First-principles data

Crystal; Symmetry; Theory; Remark; Result
Sc2VCo5B2; P4/mbm, tetragonal; r2SCAN; -; magnetic moment per formula unit 1.72 μB
Bi6MoO12; P1, triclinic; HSE06; -; net moment per formula unit 0.00 μB
Cs2CuI3; Cmcm, orthorhombic; r2SCAN+rVV10; -; magnetic moment 0.00 μB per formula unit
AuH4CoO4; P-1; optB86b-vdW; another spin order may be lower; magnetic moment 1.80 μB per formula unit
LiTi4N5; I4/m; r2SCAN; -; total spin moment 0.00 μB per formula unit
LiB3N3Br; P-6, hexagonal; rev-vdW-DF2; -; magnetic moment 0.00 μB per formula unit
Ta3AlC2; P63/mmc; r2SCAN; -; total spin moment 0.00 μB per formula unit
BaZr(BO3)2; R-3c, rhombohedral; HSE06; -; total magnetic moment 0.00 μB/formula unit
Ca3Al4O9; Cmm2; HSE06; -; net moment 0.00 μB/formula unit
Co2PtNi; Pmmm, orthorhombic; PBEsol; another spin order may be lower; magnetic moment per formula unit 4.53 μB
MgBeO2; P41212, tetragonal; r2SCAN; -; total magnetic moment 0.00 μB per formula unit
Sr2Pd2Sn; Fdd2, orthorhombic; r2SCAN; -; magnetic moment 0.00 μB per formula unit
Pb2TiO4; P42/mbc, tetragonal; r2SCANh; -; net moment 0.00 μB/formula unit
CsPN2; C2/c; rev-vdW-DF2; -; total spin moment 0.00 μB/formula unit
monticellite (CaMgSiO4); Pnma; HSE06; -; magnetic moment per formula unit 0.00 μB
LiBeP; F-43m, cubic; HSE06; -; magnetic moment per formula unit 0.00 μB